Compound & Symmetry & Case & Method & Result \\
\hline
Sc3AsS2 & P-3m1 & - & PET-OMat-S (machine-learned potential) & shear modulus (Hill average) 53.07 GPa; Young's modulus (Hill average) 133.9 GPa; elastic constant C11 160.8 GPa; elastic constant C12 51.88 GPa; elastic constant C13 68.82 GPa; elastic constant C33 142.8 GPa \\
C$_9$H$_{14}$Br$_4$ & P$\bar{1}$ & - & r2SCAN+rVV10 & electron density of states mass 3.6 m_e; effective density of conduction states at 300 K 1.7e+20 per cm³; distance to the next conduction band 0.06 eV; hole mass 9.2 m_e; hole density of states mass 8.5 m_e; effective density of valence states at 300 K 6.3e+20 per cm³ \\
RuBi$_2$ & Pnnm & - & PBEsol & density of states within about 0.2 eV of the Fermi level 0.247 states/eV per atom; shear modulus (Hill average) 59.69 GPa; Young's modulus (Hill average) 150.9 GPa; energy relative to the C2/m structure -17.94 meV/atom; Poisson's ratio (Hill average) 0.264; longitudinal speed of sound in a polycrystal 3.901 km/s \\
scheelite CaWO$_4$ & - & +3% [001] uniaxial strain, lateral dimensions fixed & revTPSS & computed smallest direct gap 4.173 eV \\
CaSnTeO$_6$ & P312 & - & r2SCAN & rms displacement along one axis at 298 K (Ca) 0.083 Å; rms displacement along one axis at 298 K (Sn) 0.068 Å; rms displacement along one axis at 298 K (Te) 0.063 Å; rms displacement along one axis at 298 K (O) 0.084 Å \\
Zn2Hg2Se3Te & P3m1 & - & SevenNet-l3i5 (machine-learned potential) & lowest optical phonon at the zone centre (negative if imaginary) 20.39 cm⁻¹ \\
Pd$_3$PtZn$_4$ & I4/mmm & - & r2SCAN & formation energy -0.61 eV/atom \\
Co$_3$Pt & Pmm2 & - & r2SCAN & absorption of a small sphere in water (400 to 700 nm) 11 μm²/μm³; absorption of a small sphere in water (700 to 1350 nm) 3.2 μm²/μm³ \\
Y$_2$RhPd & Pmc2$_1$ & - & r2SCAN & interband ε2 (0.5 eV) 50; interband ε2 (0.75 eV) 39; interband ε2 (1 eV) 35; interband ε2 (1.25 eV) 31; interband ε2 (1.5 eV) 24; interband ε2 (2 eV) 17 \\
UV$_2$O$_6$ & P4$_2$/mnm & - & HSE06 & computed band gap 1.81 eV \\
Na$_2$Cd$_2$F$_7$ & Cmmm & - & r2SCAN & site moments (Cd) 0.08 μB \\
Sc$_4$Pt$_3$Zn(0001) slab & R$\bar{3}$m & Pt termination above Sc & r2SCAN & work function 3.83 eV \\